Computed values

According to PET-OMat-S (machine-learned potential), ordered FeCu2Al2.5In1.5 (space group C2) has a unit cell volume of 443.1 Å³, a number of atoms in the cell of 28 and a volume per atom of 15.83 Å³. At the vdW-DF-cx level, In2MgSr (space group Fm-3m) shows a unit cell volume (Z = 4) of 442.9 Å³. According to revPBE+D3, RbCaF3 (space group Pm-3m) has a unit cell volume of 92.20 Å³ and a number of formula units Z of 1. At the MACE-MPA-0 (machine-learned potential) level, Os2YSi2 (space group I4/mmm) shows a unit cell volume of 170.9 Å³, a number of atoms in the cell of 10 and a volume per atom of 17.09 Å³. According to PET-OMat-S (machine-learned potential), Bi2Cu2AgNi3 (space group Pmm2) has a unit cell volume of 129.2 Å³, a number of formula units Z of 1 and a volume per atom of 16.15 Å³. At the r²SCAN+SOC level, Au4Sc (space group I4/m) shows a unit cell volume (10 atoms) of 175.6 Å³. At the WC level, BiCaKI6 (space group P312) shows a unit cell volume (9 atoms) of 410.4 Å³. According to r²SCAN, SrPtAl3 (space group Pnma) has a unit cell volume (20 atoms) of 409.0 Å³. At the PBEsol level, La6SbTe3S2 (space group C2/m) shows a unit cell volume (Z = 2) of 718.8 Å³ and a volume per atom of 29.95 Å³. At the PBEsol level, Cu4Ru4Zr2YTb (space group P3m1) shows a unit cell volume (Z = 1) of 192.9 Å³. At the PET-OMat-S (machine-learned potential) level, Cu2Nb (space group Immm) (remark: doubtful: it relaxed to a cell whose proportions differ from the given one's by over 8%) shows a unit cell volume (6 atoms) of 84.15 Å³. According to PET-OMat-S (machine-learned potential), Ti2PtCu (space group P4/mmm) has a unit cell volume (Z = 1) of 60.74 Å³ and a volume per atom of 15.19 Å³.